Simulation summary

| crystal | space group | theory | remark | result |
|---|---|---|---|---|
| glassy Si0.63Mg0.24B0.13O1.695 | - | r2SCAN+rVV10 | a learned potential made the glass | vibrational entropy (300 K) 1.74 k_B per atom; zero-point energy 102 meV/atom |
| CaLaPd2Al4 | Amm2 | DFT-r2SCAN | - | energy above the hull (EAH) 19 meV/atom; cohesive energy E_c 4.31 eV/atom; Fermi-level density of states 0.56 per eV per atom; unrenormalized Sommerfeld coefficient γ_0 10.64 mJ/(mol K²); ρ_calc 4.96 g/cc |
| NaNi3O6 | C2/m | PBEsol, harmonic | - | ratio of upper to lower edge frequency of the lowest phonon band gap (PBEsol, 1 if no gap) 1; zero-point vibrational energy calculated with PBEsol 72.7 meV/atom; S_vib (298 K, PBEsol) 166 J/(mol K); volumetric heat capacity at 298 K (PBEsol, harmonic approximation) 2.624 MJ/(m³·K) |
| HfTiAg4 | P4/mmm | DFT-r2SCAN | - | energy above the hull (EAH) 90 meV/atom; cohesive energy E_c 3.72 eV/atom; Fermi-level density of states 0.34 per eV per atom; unrenormalized Sommerfeld coefficient γ_0 4.86 mJ/(mol K²); ρ_calc 10.27 g/cc; formation energy with SOC 0.032 eV/atom |
| quadruple perovskite NaCu3Ru4O12 | - | DFT-r2SCAN | - | energy above the hull (EAH) 0.0 meV/atom; cohesive energy E_c 4.73 eV/atom; Fermi-level density of states 0.25 per eV per atom; unrenormalized Sommerfeld coefficient γ_0 12.0 mJ/(mol K²); ρ_calc 6.69 g/cc |
| Pd5ZnIn2 | Pbam | DFT-r2SCAN | - | energy above the hull (EAH) 0.0 meV/atom; cohesive energy E_c 3.92 eV/atom; Fermi-level density of states 0.22 per eV per atom; unrenormalized Sommerfeld coefficient γ_0 4.24 mJ/(mol K²); ρ_calc 10.84 g/cc |
| Pd2Sb:Sn (1 Sn_Sb per 8 Sb sites) | - | DFT-r2SCAN | - | relative formation volume -13.7 %; enthalpy of formation from the elements -0.467 eV/atom; energy relative to competing phases 0.0029 eV/atom |
| Ba4CuZn | P4/mmm | r2SCAN+rVV10 | - | energy above the hull (EAH) 34 meV/atom; cohesive energy E_c 2.50 eV/atom; Fermi-level density of states 0.99 per eV per atom; unrenormalized Sommerfeld coefficient γ_0 13.98 mJ/(mol K²); ρ_calc 4.58 g/cc |
| La2ScAlO6 | P21/c | DFT-r2SCAN | - | heat capacity at constant volume (50 K) 29 J/(mol K); heat capacity at constant volume (100 K) 78 J/(mol K); heat capacity at constant volume (200 K) 155 J/(mol K); heat capacity at constant volume (298 K) 194 J/(mol K); heat capacity at constant volume (600 K) 233 J/(mol K); heat capacity at constant volume (1000 K) 243 J/(mol K) |
| Pd3Se2 | Cmcm | PBEsol+DMFT | - | linear specific heat coefficient γ 7.490 mJ/(mol K²) |
| Rh2ZnIn2 | Immm | DFT-r2SCAN | - | energy above the hull (EAH) 47 meV/atom; cohesive energy E_c 3.86 eV/atom; Fermi-level density of states 0.31 per eV per atom; unrenormalized Sommerfeld coefficient γ_0 3.70 mJ/(mol K²); ρ_calc 9.65 g/cc |
| Ca2Ag3Al | P63/mmc | DFT-r2SCAN | - | energy above the hull (EAH) 0.0 meV/atom; cohesive energy E_c 3.05 eV/atom; Fermi-level density of states 0.41 per eV per atom; unrenormalized Sommerfeld coefficient γ_0 5.82 mJ/(mol K²); ρ_calc 5.55 g/cc |
| Ce3Th2PaN6 | C2/m | DFT-r2SCAN | - | energy above the hull (EAH) 5 meV/atom; cohesive energy E_c 6.66 eV/atom; Fermi-level density of states 0.56 per eV per atom; unrenormalized Sommerfeld coefficient γ_0 15.8 mJ/(mol K²); ρ_calc 9.95 g/cc; formation energy with SOC -1.758 eV/atom |
| V3Ru | Cmcm | DFT-r2SCAN | - | energy above the hull (EAH) 0.0 meV/atom; cohesive energy E_c 5.42 eV/atom; Fermi-level density of states 0.48 per eV per atom; unrenormalized Sommerfeld coefficient γ_0 4.48 mJ/(mol K²); ρ_calc 8.01 g/cc |
| NiU3O10 | P-1 | r2SCAN+U | - | 50 K vibrational entropy 24 J/(mol K); 100 K vibrational entropy 87 J/(mol K); 200 K vibrational entropy 214 J/(mol K); 298 K vibrational entropy 316 J/(mol K); 600 K vibrational entropy 531 J/(mol K); 1000 K vibrational entropy 701 J/(mol K) |
| Hf4InGaN2 | P-6m2 | DFT-r2SCAN | - | energy above the hull (EAH) 24 meV/atom; cohesive energy E_c 6.21 eV/atom; Fermi-level density of states 0.26 per eV per atom; unrenormalized Sommerfeld coefficient γ_0 4.96 mJ/(mol K²); ρ_calc 11.98 g/cc; formation energy with SOC -1.178 eV/atom |